Calculated properties

SnVBr4 [P2/m]; r2SCAN+U+rVV10; hole effective mass at 19° from the normal to the ab plane: 1.2 m0; valence-band hole effective mass at an angle of 19° to a: 2.8 m0; hole effective mass along b: 4.3 m0
triclinic K4GeSiSe6 [No. 1]; r2SCAN+rVV10; energy offset between the first and second valence bands: 0.02 eV
rutile SnO2 [P42/mnm], F on O's site next to a vacancy of Sn; HSE06 (remark: the host may rearrange around F_O–v_Sn(0); F_O–v_Sn can rearrange into a lower defect); transition level ε(0/-2) measured from the VBM: 1.95 eV; transition level ε(0/-2) measured down from the CBM: 0.89 eV
monoclinic (H3O)2ZrF6 [No. 15]; r2SCAN+rVV10 shifted to the HSE06 gap; refractive index n (λ → ∞): 1.49; electronic dielectric constant: 2.21; n(589 nm): 1.49; optical anisotropy Δn in the long-wavelength limit: 0.058; Δn at 589 nm: 0.059; reciprocal dispersive power: 90
Fe5Ge3O12 [Fdd2]; r2SCAN+U shifted to the HSE06 gap; theoretical offset of the absorption onset above the band gap: 0.08 eV; direct absorption onset at α = 10 μm⁻¹: 1.75 eV; absorption coefficient at 589 nm from direct transitions: 0.00 per μm; photovoltaic efficiency limit of a 0.5 μm film from direct optical transitions: 15.6 %
monoclinic C6H8N4O2 [No. 14]; r2SCAN+rVV10; single-crystal elastic constant C11: 30.9 GPa; single-crystal elastic constant C12: 16.5 GPa; single-crystal elastic constant C13: 21.0 GPa; single-crystal elastic constant C22: 66.0 GPa; single-crystal elastic constant C23: 23.6 GPa; single-crystal elastic constant C33: 83.4 GPa
triclinic Ag4Br2Cl5 [No. 2]; r2SCAN+rVV10; total magnetic moment per atom: 0.00 Bohr magnetons per atom
tetragonal CoPdPtAu [No. 99]; r2SCAN; maximum local spin magnetic moment μ_spin within a sphere: 2.32 Bohr magnetons
orthorhombic ZrSnTe3 [No. 62]; r2SCAN+rVV10; electric field gradient (EFG) Vzz at zirconium nuclei: -3.37 ×10²¹ V/m²; asymmetry parameter η of the Zr EFG tensor: 0.30; modulus of the zirconium nuclear quadrupole coupling e²Qq/h: 14.3 MHz; position of the highest-frequency peak in the zirconium NQR spectrum: 4.22 MHz; electric field gradient (EFG) Vzz at tin nuclei: -7.19 ×10²¹ V/m²; asymmetry parameter η of the Sn EFG tensor: 0.67
Y6SbAs3P2 [C2/m]; r2SCAN; Fermi-level density of states: 0.089 per eV per atom
orthorhombic CaMgPtGa2 [No. 44]; r2SCAN; mean Bader charge on calcium atoms: 1.43 e; mean Bader charge on magnesium atoms: 1.53 e; mean Bader charge on platinum atoms: -1.91 e; mean Bader charge on gallium atoms: -0.52 e
tetragonal HfPt7Ge2 [No. 139]; r2SCAN; electric field gradient (EFG) Vzz at hafnium nuclei: -3.65 ×10²¹ V/m²; asymmetry parameter η of the Hf EFG tensor: 0.00; modulus of the hafnium nuclear quadrupole coupling e²Qq/h: 298 MHz; position of the highest-frequency peak in the hafnium NQR spectrum: 63.8 MHz; asymmetry parameter η of the Ge EFG tensor: 0.00
rhombohedral SeO3 (selenium trioxide) [No. 167]; EV93; directionally averaged hole effective mass (harmonic mean): 2.482 m0
orthorhombic SrCa2Ni [No. 63]; r2SCAN+rVV10; electric field gradient (EFG) Vzz at strontium nuclei: 3.56 ×10²¹ V/m²; asymmetry parameter η of the Sr EFG tensor: 0.65; modulus of the strontium nuclear quadrupole coupling e²Qq/h: 26.3 MHz; position of the highest-frequency peak in the strontium NQR spectrum: 4.23 MHz; electric field gradient (EFG) Vzz at calcium nuclei: 0.91 ×10²¹ V/m²; asymmetry parameter η of the Ca EFG tensor: 0.24
orthorhombic MgRhZn4 [No. 51]; r2SCAN; wavelength of the dip in reflectivity: 420 nm; minimum reflectance of the dip: 56 %
MgZn2O3 [I-4m2], neutral Mg vacancy, 30-atom cell; r2SCAN; mean outward relaxation of the nearest neighbours around the defect: 0.212 Å; maximum host-atom displacement: 0.214 Å
monoclinic GaCl (gallium monochloride) [No. 12]; r2SCAN+rVV10; exfoliation energy: 10.8 meV/Å²; exfoliation energy E_exf: 55 meV atom⁻¹; IE (monolayer): 4.88 eV; electron affinity of an isolated layer: 3.89 eV; geometric thickness of one layer (without vdW radii): 3.42 Å
C8H20AuF6N4P [C2/m]; r2SCAN+rVV10; avg. Bader vol. (N): 11.9 Å3; avg. Bader vol. (H): 5.8 Å3; avg. Bader vol. (Au): 30.4 Å3; avg. Bader vol. (C): 8.6 Å3; avg. Bader vol. (P): 2.1 Å3; avg. Bader vol. (F): 14.6 Å3
orthorhombic La2ZnGa [No. 25]; PBEsol; E_form: -0.43 eV atom⁻¹
tetragonal ErMo(CN)8·4H2O [No. 129]; r2SCAN+rVV10; electron effective mass for density of states calculations: 10 m0; effective conduction band density of states (300 K): 8.1e+20 cm⁻³; energy difference from the first conduction band to the next with the same spin: 2.44 eV; hole effective mass: 20 m0; DOS effective mass m*_DOS (holes): 11 m0; valence band effective density of states Nv at 300 K: 8.6e+20 cm⁻³
tetragonal AgZn2GaTe4 [No. 121]; HSE06+D3; theoretical energy gap: 1.87 eV
(AlxY1−x)2O3 (x = 0.625) [No. 167], disordered solid solution; r2SCAN (remark: The cell didn't keep the structure that is given, since its atoms moved up to 1.3 Å from their sites, so its values are those of a distorted form); enthalpy of mixing: 120.5 meV atom⁻¹; interaction parameter of mixing Ω_mix: 1.285 eV per shared site; ρ: 4.48 g/cm^3; volume expansion relative to Vegard's rule: 4.7 %
orthorhombic In2SnO5 [No. 63], point defect H_i; DD-RSH-CAM; transition level ε(+1/0) measured from the VBM: 4.22 eV; donor ionization energy (+1/0): 0.03 eV
hexagonal Ba7H12Cl2 [No. 174]; r2SCAN; E_above_hull: 0.0 meV atom⁻¹; atomization energy per atom: 3.13 eV atom⁻¹; ρ: 4.17 g/cm^3